{"compound": "cubic Cs3TeF", "space_group": "Pm-3m", "method": "r2SCAN+rVV10 shifted to the HSE06 gap", "direct optical absorption onset E_onset at 10 μm⁻¹ [eV]": 3.56, "589 nm absorption coefficient due to k-conserving transitions [per μm]": 0.00, "ideal solar conversion efficiency of a 0.5 micron thick PV cell without phonon-assisted absorption [%]": 2.9}
{"compound": "Rb2NaBiF6", "space_group": "Fm-3m", "method": "r2SCAN shifted to the HSE06 gap with spin–orbit coupling", "direct optical absorption onset E_onset at 10 μm⁻¹ [eV]": 5.56, "589 nm absorption coefficient due to k-conserving transitions [per μm]": 0.00, "ideal solar conversion efficiency of a 0.5 micron thick PV cell without phonon-assisted absorption [%]": 0.0}